{"compound": "orthorhombic vanadium monoboride", "space_group": "Pnma, orthorhombic", "method": "r²SCAN", "remark": "metallic, and in good metals electrons carry most of the heat", "Wiedemann–Franz electronic thermal conductivity at 300 K [W/(m·K)]": 63, "Pugh's ductility index (B/G)": 1.14, "speed of longitudinal sound waves [km s⁻¹]": 10.4, "transverse sound velocity [km s⁻¹]": 6.64, "Debye velocity [km s⁻¹]": 7.30, "Debye temperature θD [K]": 1045, "κph,min [W/(m·K)]": 3.1}
{"compound": "rhombohedral TlIBr2", "space_group": "R-3m, rhombohedral", "method": "r²SCAN+rVV10", "energy separation ΔE to the next valence band [eV]": 0.00}